Calculated properties

Task: estimate the r2SCAN with HSE06 band edges result for Pm at the Ga position (Pm_Ga) in Ga27As26N (P1) (1a site, fractional coordinates 0.7, 0.38, 0.38, growth limit where the defect forms most readily).
Answer: formation energy with Fermi level in mid gap 1.31 eV

Q: What does r2SCAN with HSE06 band edges give for N at the O position (N_O) in Pb2NbO2(SeO3)2Cl (P21) (2a site, fractional coordinates 0.44, 0.22, 0.37, growth limit where the defect forms most readily) (remark: further charges may be stable)?
A: The formation energy with Fermi level in mid gap is 3.82 eV.

Task: estimate the r2SCAN with HSE06 band edges result for Al at the Mg position (Al_Mg) in MgSiAsP (Cc) (at the chemical potential limit most favorable to the defect).
Answer: formation energy with Fermi level in mid gap 0.33 eV

Q: What does r2SCAN with HSE06 band edges give for the O self-interstitial (O_i) in parawollastonite (calcium metasilicate) (at the chemical potential limit most favorable to the defect)?
A: The formation energy with Fermi level in mid gap is 2.12 eV.

Q: What does r2SCAN with HSE06 band edges give for a Ti-on-Si antisite defect (Ti_Si) in fresnoite (Ba2TiSi2O8) (at the chemical potential limit most favorable to the defect) (remark: further charges may be stable)?
A: The formation energy with Fermi level in mid gap is 0.86 eV.

Task: estimate the r2SCAN+rVV10 with HSE06 band edges result for K at the Ba position (K_Ba) in BaSb2Se4 (P21/c) (crystallographic site 4e at (0.16, 0.19, 0.11), synthesis conditions most favoring the defect) (remark: further charges may be stable).
Answer: formation energy with Fermi level in mid gap -0.40 eV

Task: estimate the r2SCAN with HSE06 band edges result for a missing Zn atom (v_Zn) in AgZnPS4 (Pna21) (at the chemical potential limit most favorable to the defect) (remark: further charges may be stable).
Answer: formation energy with Fermi level in mid gap -0.08 eV

Q: What does r2SCAN with HSE06 band edges give for the Ta self-interstitial (Ta_i) in monoclinic lanthanum tantalate (at the chemical potential limit most favorable to the defect) (remark: further charges may be stable)?
A: The formation energy with Fermi level in mid gap is -3.39 eV.

Q: What does r2SCAN with HSE06 band edges give for O vacancy in Pb4Zr3TiO12 (P1) (site 1a at 0.5 0.91 0.01, in the growth that favours it most) (remark: further charges may be stable)?
A: The formation energy with Fermi level in mid gap is 0.82 eV.

Task: estimate the r2SCAN with HSE06 band edges result for Li at the Zn position (Li_Zn) in SrZn2(AsO4)2 (P21/c) (crystallographic site 4e at (0.43, 0.07, 0.72), synthesis conditions most favoring the defect) (remark: further charges may be stable).
Answer: formation energy with Fermi level in mid gap 0.89 eV

Task: estimate the r2SCAN with HSE06 band edges result for a missing S atom (v_S) in BiIrS (P213) (at the chemical potential limit most favorable to the defect) (remark: further charges may be stable).
Answer: formation energy with Fermi level in mid gap 2.29 eV

Q: What does r2SCAN with HSE06 band edges give for interstitial Rb in Rb4Mg3H10 (Cmce) (in equilibrium with the phases into which the crystal would decompose) (remark: further charges may be stable)?
A: The formation energy with Fermi level in mid gap is 0.94 eV.

Task: estimate the r2SCAN with HSE06 band edges result for interstitial O in GaAlO3 (R32) (in the growth that favours it most) (remark: further charges may be stable).
Answer: formation energy with Fermi level in mid gap 4.48 eV

Task: estimate the r2SCAN with HSE06 band edges result for Li at the Mg position (Li_Mg) in tilasite (CaMg(AsO4)F) (at the chemical potential limit most favorable to the defect) (remark: further charges may be stable).
Answer: formation energy with Fermi level in mid gap 0.45 eV

Task: estimate the r2SCAN with HSE06 band edges result for Mg at the Li position (Mg_Li) in ordered LiTa0.75Nb0.25O3 (R3) (3a site, fractional coordinates 0, 0, 0.75, growth limit where the defect forms most readily) (remark: further charges may be stable).
Answer: formation energy with Fermi level in mid gap -1.29 eV

Q: What does r2SCAN with HSE06 band edges give for a Se-on-F antisite defect (Se_F) in SrCuSeF (P4/nmm) (at the chemical potential limit most favorable to the defect)?
A: The formation energy with Fermi level in mid gap is 2.61 eV.

Q: What does r2SCAN with HSE06 band edges give for Zr at the Dy position (Zr_Dy) in B-type dysprosia (4i site at (0.47, 0, 0.19), under the growth conditions most favorable for the defect) (remark: further charges may be stable)?
A: The formation energy with Fermi level in mid gap is -1.34 eV.

Q: What does r2SCAN with HSE06 band edges give for Br at the Te position (Br_Te) in OsTe2 (osmium ditelluride) (Pnnm) (at the chemical potential limit most favorable to the defect)?
A: The formation energy with Fermi level in mid gap is 2.16 eV.

Task: estimate the r2SCAN+rVV10 with HSE06 band edges result for a missing Ba atom (v_Ba) in Ba4In2Te2Se5 (P4/mbm) (4g site at (0.15, 0.66, 0), under growth conditions most favorable to the defect) (remark: further charges may be stable).
Answer: formation energy with Fermi level in mid gap 0.62 eV

Task: estimate the r2SCAN+rVV10 with HSE06 band edges result for Li at the Mg position (Li_Mg) in ordered Mg0.5Zn0.5SnAs2 (I-4) (at the chemical potential limit most favorable to the defect).
Answer: formation energy with Fermi level in mid gap 0.50 eV

Q: What does r2SCAN with HSE06 band edges give for F on Se's site in chalcopyrite AgGaSe2 (I-42d) (in the growth that favours it most)?
A: The formation energy with Fermi level in mid gap is 1.23 eV.

Q: What does r2SCAN+rVV10 with HSE06 band edges give for a missing Se atom (v_Se) in ordered ZnTe0.5Se0.5 (P-4m2) (at the chemical potential limit most favorable to the defect)?
A: The formation energy with Fermi level in mid gap is 2.13 eV.

Q: What does r2SCAN with HSE06 band edges give for F at the S position (F_S) in ordered CuInSe1.5S0.5 (C2) (at the chemical potential limit most favorable to the defect)?
A: The formation energy with Fermi level in mid gap is 1.00 eV.

Q: What does r2SCAN with HSE06 band edges give for a missing N atom (v_N) in beta-germanium(IV) nitride (P63/m) (6h site at (0.33, 0.3, 0.25), in equilibrium with the host's decomposition products)?
A: The formation energy with Fermi level in mid gap is 2.21 eV.

Task: estimate the r2SCAN with HSE06 band edges result for a Sn-on-Ca antisite defect (Sn_Ca) in Ca2SnO4 (calcium orthostannate) (Pbam) (at the chemical potential limit most favorable to the defect) (remark: further charges may be stable).
Answer: formation energy with Fermi level in mid gap -0.37 eV

Q: What does r2SCAN with HSE06 band edges give for Se on S's site in Cu2Al2SeS3 (C2) (site 4c at 0.25 0.27 0.74, in the growth that favours it most)?
A: The formation energy with Fermi level in mid gap is 0.02 eV.

Task: estimate the r2SCAN with HSE06 band edges result for the Mg self-interstitial (Mg_i) in MgGaF5 (C2221) (at the chemical potential limit most favorable to the defect) (remark: further charges may be stable).
Answer: formation energy with Fermi level in mid gap -1.33 eV

Q: What does r2SCAN with HSE06 band edges give for N at the O position (N_O) in Li2W2O7 (lithium ditungstate) (P-1) (2i site at (0.05, 0.11, 0.63), under the growth conditions most favorable for the defect)?
A: The formation energy with Fermi level in mid gap is 3.08 eV.

Q: What does r2SCAN with HSE06 band edges give for a Ti-on-Ge antisite defect (Ti_Ge) in TiGeO4 (Cmmm) (at the chemical potential limit most favorable to the defect)?
A: The formation energy with Fermi level in mid gap is 0.29 eV.

Task: estimate the r2SCAN+rVV10 with HSE06 band edges result for a Ge-on-Si antisite defect (Ge_Si) in GeSiSe3 (C2/m) (at the chemical potential limit most favorable to the defect).
Answer: formation energy with Fermi level in mid gap -0.09 eV

Task: estimate the r2SCAN with HSE06 band edges result for F at the S position (F_S) in Ga2SiS (I-42d) (at the chemical potential limit most favorable to the defect).
Answer: formation energy with Fermi level in mid gap 1.90 eV

Task: estimate the r2SCAN+rVV10 with HSE06 band edges result for F at the Te position (F_Te) in ordered AgInTe0.5Se1.5 (C2) (at the chemical potential limit most favorable to the defect).
Answer: formation energy with Fermi level in mid gap 1.18 eV